Computed values

## SiGe3 (P3m1)
GGA-PBEsol results
formation enthalpy: 0.02 eV/atom

## C10H6BrNO2 (P-1)
r2SCAN+rVV10 results
formation enthalpy: 0.10 eV/atom

## CrMo$_7$S$_{16}$ (P-6m2, #187)
r2SCAN+rVV10 results
formation enthalpy: -0.94 eV/atom

## Mg$_4$Pd$_4$GeSb$_3$ (P-43m, #215)
r2SCAN+rVV10 results
formation enthalpy: -0.59 eV/atom